Simulation summary

With CHGNet 0.3.0 (machine-learned potential), we obtain for La3In4Ge (I4/mcm) a volume of the conventional unit cell (Z = 4) of 919.5 Å³ and a volume per atom of 28.73 Å³. Calculations on Nb3Mo13 (Amm2) with HSE06 hybrid DFT yield a cell volume V (32 atoms) of 505.2 Å³. With HSE06 hybrid DFT, we obtain for NaBaTiBiO6 (F-43m) a conventional cell volume (40 atoms) of 524.2 Å³. Calculations on TiWN (Cm) with DFT-LDA yield a cell volume (18 atoms) of 209.9 Å³ and a volume per atom of 11.66 Å³. Calculations on B5N3PAs (Imm2) with r2SCAN meta-GGA yield a unit-cell volume (Z = 2) of 166.5 Å³. With r2SCAN+U, we obtain for Fe3CrO6 (Cmc21) a cell volume V of 421.6 Å³ and a number of atoms in the cell of 40. Calculations on K6NbPSe8 (R3) with DFT (PBEsol) yield a volume of the unit cell (hexagonal axes) of 1474 Å³ and a number of formula units Z of 3. Calculations on β-KBH4 with DFT-LDA yield a unit cell volume of 126.8 Å³ and a number of atoms in the cell of 12. With r2SCAN meta-GGA, we obtain for Ti3Ni3Ge2Si (Imm2) a unit-cell volume of 262.6 Å³ and a number of formula units Z of 2. With PBE+U, we obtain for Rb3PtMnO4 (Cmcm) a unit cell volume of 730.4 Å³ and a number of formula units Z of 4. With r2SCAN meta-GGA, we obtain for TlCuCd2Sb2Se2S4 (Pmn2_1) a unit cell volume of 729.1 Å³, a number of atoms in the cell of 24 and a volume per atom of 30.38 Å³. With PET-OMAD-S (machine-learned potential), we obtain for Mg3La2Zn3 (R3m) a volume of the conventional unit cell (hexagonal axes) of 539.7 Å³, a number of atoms in the cell of 24 and a volume per atom of 22.49 Å³.